r2SCAN with spin–orbit coupling predicts that electrons in ZnBeO2 [I-42d] has a maximum power factor per unit relaxation time (PF/τ) at 300 K of 2.6 ×10¹⁰ W/(m K² s), a maximum power factor per unit relaxation time (PF/τ) at 600 K of 7.1 ×10¹⁰ W/(m K² s) and a maximum power factor per unit relaxation time (PF/τ) at 900 K of 13 ×10¹⁰ W/(m K² s). r2SCAN with spin–orbit coupling predicts that electrons in Sr4BiAsO [I4mm] has a maximum S²σ/τ at 600 K for abs(S) ≥ 100 μV/K of 7.5 ×10¹⁰ W/(m K² s) and a maximum S²σ/τ at 900 K for abs(S) ≥ 100 μV/K of 17 ×10¹⁰ W/(m K² s). HSE06 with spin–orbit coupling predicts that p-type conduction in iridium(III) bromide (IrBr3) [C2/m, no. 12] has a maximum power factor per unit relaxation time (PF/τ) at 300 K of 20 ×10¹⁰ W/(m K² s), a maximum power factor per unit relaxation time (PF/τ) at 600 K of 26 ×10¹⁰ W/(m K² s) and a maximum power factor per unit relaxation time (PF/τ) at 900 K of 26 ×10¹⁰ W/(m K² s). HSE06 with spin–orbit coupling predicts that n-type carriers in ordered Mg0.75Zn0.25O [Pm-3m, no. 221] has a maximum power factor per unit relaxation time (PF/τ) at 300 K of 2.3 ×10¹⁰ W/(m K² s), a maximum power factor per unit relaxation time (PF/τ) at 600 K of 6.4 ×10¹⁰ W/(m K² s) and a maximum power factor per unit relaxation time (PF/τ) at 900 K of 12 ×10¹⁰ W/(m K² s). r2SCAN with spin–orbit coupling gives n-type carriers in strontium bismuth niobate (SrBi2Nb2O9) [Cmc21, no. 36] a maximum power factor per unit relaxation time (PF/τ) at 300 K of 9.0 ×10¹⁰ W/(m K² s), a maximum power factor per unit relaxation time (PF/τ) at 600 K of 19 ×10¹⁰ W/(m K² s) and a maximum power factor per unit relaxation time (PF/τ) at 900 K of 28 ×10¹⁰ W/(m K² s). HSE06 with spin–orbit coupling predicts that p-type conduction in Cs2Au2SnS4 (cesium gold tin sulfide) [Fddd, no. 70] has a maximum power factor per unit relaxation time (PF/τ) at 300 K of 11 ×10¹⁰ W/(m K² s), a maximum power factor per unit relaxation time (PF/τ) at 600 K of 18 ×10¹⁰ W/(m K² s) and a maximum power factor per unit relaxation time (PF/τ) at 900 K of 19 ×10¹⁰ W/(m K² s). r2SCAN+U with spin–orbit coupling gives p-type conduction in CdCl2-type nickel dioxide (remark: The undoped crystal's own electrons and holes change the coefficient by 10 μV/K or more up to 10¹⁸ per cm³ at 900 K, and the second set's often at heavier doping and lower temperature too. Those values hang on the gap, and on giving electrons and holes the same relaxation time. HSE06 gives these bands a gap of 2.56 eV) a maximum power factor per unit relaxation time (PF/τ) at 300 K of 31 ×10¹⁰ W/(m K² s), a maximum power factor per unit relaxation time (PF/τ) at 600 K of 51 ×10¹⁰ W/(m K² s) and a maximum power factor per unit relaxation time (PF/τ) at 900 K of 63 ×10¹⁰ W/(m K² s). r2SCAN with spin–orbit coupling gives n-type carriers in Ba6BiP3 (barium bismuth phosphide) [P21/m, no. 11] (remark: The undoped crystal's own electrons and holes change the coefficient by 10 μV/K or more up to 10¹⁸ per cm³ at 600 K and up to 10¹⁹ at 900 K, and the second set's often at heavier doping and lower temperature too. Those values, of which some even have their sign reversed, hang on the gap, and on giving electrons and holes the same relaxation time. r2SCAN usually makes a gap too narrow. HSE06 gives these bands a gap of 0.78 eV) a maximum power factor per unit relaxation time (PF/τ) at 300 K of 7.6 ×10¹⁰ W/(m K² s), a maximum power factor per unit relaxation time (PF/τ) at 600 K of 13 ×10¹⁰ W/(m K² s) and a maximum power factor per unit relaxation time (PF/τ) at 900 K of 14 ×10¹⁰ W/(m K² s).